Calculated properties

Task: estimate the r²SCAN result for Ni2PtTi (Cmcm).
Answer: calculated band gap with spin-orbit coupling 0.00 eV